DFT results

Dy$_2$O$_2$Te (C2/c, monoclinic) by hybrid DFT (HSE06) (remark: 4f levels left out) → theoretical least direct gap 2.63 eV
barium gold oxide BaAu$_2$O$_4$ (I4$_1$/a, tetragonal) by hybrid DFT (HSE06) → theoretical least direct gap 3.12 eV
Lu2OBrCl5 (Cm) by hybrid DFT (HSE06) → theoretical least direct gap 3.90 eV
rubidium molybdenum oxide Rb$_2$MoO$_4$ (C2/m, monoclinic) by DFT (PBE) → theoretical least direct gap 4.49 eV
CuAlSi$_2$As$_4$ (I$\bar{4}$, tetragonal) by hybrid DFT (HSE06) → theoretical least direct gap 1.41 eV
Li$_8$Sb$_2$O$_8$(O$_2$) (Pc, monoclinic) by hybrid DFT (HSE06) → theoretical least direct gap 3.79 eV
K2ZnSiTe4 (C222) by hybrid DFT (HSE06) → theoretical least direct gap 1.43 eV
LiNiSbO4 (Imma) by DFT (r2SCAN) → theoretical least direct gap 1.72 eV